DFT results

Formula & Symmetry & Theory & Result \\
\hline
ScAlN$_{2}$ & P$\bar{3}$m1, trigonal & PBEsol & volume of the conventional unit cell 117.1 Å³; number of formula units Z 3 \\
chalcopyrite TlAgSe$_{2}$ & I$\bar{4}$2d, tetragonal & r2SCAN & unit cell volume 468.2 Å³; number of formula units Z 4 \\
MnCo$_{2}$Ni & Pmm2, orthorhombic & SevenNet-0 (machine-learned potential) & unit-cell volume (Z = 1) 43.65 Å³ \\
Hf$_{2}$ZrSiO$_{8}$ & Pmm2, orthorhombic & SevenNet-0 (machine-learned potential) & unit cell volume 129.4 Å³; number of formula units Z 1 \\